Simulation summary

| compound | space group | functional | remark | result |
|---|---|---|---|---|
| A15 Nb₃Os | #223 | SevenNet-0 (machine-learned potential) | - | volume of the unit cell (Z = 2) 139.0 Å³ |
| cubic AuPd₄Sc | #216 | MS0 | - | volume of the unit cell (24 atoms) 389.9 Å³ |
| MnNbBO5 | P-1 | r2SCAN+U | - | volume of the unit cell 174.7 Å³; number of atoms in the cell 16 |
| monoclinic Mg₂O₃Zn | #11 | rev-vdW-DF2 | doubtful: it relaxed to a cell whose proportions differ from the given one's by over 8% | volume of the unit cell 135.7 Å³; number of formula units Z 2; volume per atom 11.31 Å³ |
| orthorhombic silver sulfate | #70 | MACE-MPA-0+D3(BJ) (machine-learned potential) | - | volume of the unit cell (56 atoms) 782.7 Å³ |
| rhombohedral Ca₂Cu₂Te₃ | #166 | r2SCAN meta-GGA | - | volume of the unit cell (hexagonal axes, 21 atoms) 550.0 Å³; volume per atom 26.19 Å³ |
| Ca3Cu2 | P-3m1 | r2SCAN+SOC | - | volume of the unit cell 133.3 Å³; number of formula units Z 1; volume per atom 26.66 Å³ |
| KV4Mn3O12 | P1 | PBE+U | - | volume of the unit cell 213.8 Å³; number of formula units Z 1 |
| tetragonal Ga₂LaPt₂ | #129 | DFT (PBEsol) | - | volume of the unit cell (Z = 2) 190.4 Å³ |
| orthorhombic B₄Nb₃ | #71 | SevenNet-l3i5 (machine-learned potential) | - | volume of the unit cell 148.5 Å³; number of atoms in the cell 14 |
| hexagonal SnSe (tin selenide) | #194 | SevenNet-0 (machine-learned potential) | - | volume of the unit cell (Z = 2) 112.3 Å³; volume per atom 28.08 Å³ |
| trigonal IO₈PaS₂ | #164 | r2SCAN meta-GGA | - | volume of the unit cell (Z = 1) 201.5 Å³ |
| rhombohedral AgBi₂CuLi₄ | #160 | DFT (PBE) | - | volume of the unit cell (hexagonal axes) 450.3 Å³; number of atoms in the cell 24; volume per atom 18.76 Å³ |
| tetragonal GeHg₂Te₄ | #82 | r2SCAN+rVV10 | - | volume of the unit cell (Z = 2) 455.8 Å³ |
| rhombohedral KSe₂Y | #166 | r2SCAN+rVV10 | - | volume of the unit cell (hexagonal axes, Z = 3) 342.5 Å³ |
| orthorhombic AlAsGaSb | #25 | r2SCAN meta-GGA | - | volume of the unit cell 103.7 Å³; number of formula units Z 1 |
| tetragonal Ca₃HgTl | #140 | r2SCAN meta-GGA | - | volume of the unit cell (80 atoms) 2473 Å³; volume per atom 30.91 Å³ |
| orthorhombic AuNiPd₄Sn₂ | #47 | DFT (PBEsol) | - | volume of the unit cell 124.4 Å³; number of formula units Z 1 |
| tetragonal CdCl₂I₂Rb₂ | #139 | MS2 | - | volume of the unit cell (Z = 2) 514.9 Å³; volume per atom 36.78 Å³ |
| Pb2MnSe2Te | P3m1 | DFT (PBEsol) | - | volume of the unit cell 159.4 Å³; number of atoms in the cell 6; volume per atom 26.56 Å³ |
| tetragonal CaMoP₂Ru | #119 | r2SCAN meta-GGA | - | volume of the unit cell 167.7 Å³; number of formula units Z 2 |
| monoclinic CaV₂O₆ (calcium metavanadate) | #12 | PBE+U | it relaxed far from the starting structure | volume of the unit cell 282.2 Å³; number of formula units Z 2 |
| Li2MnCoP2 | P-4m2 | MACE-MPA-0 (machine-learned potential) | - | volume of the unit cell 80.48 Å³; number of formula units Z 1; volume per atom 13.41 Å³ |
| cubic CGaSc₃ | #221 | DFT (PBEsol) | - | volume of the unit cell (Z = 1) 86.93 Å³ |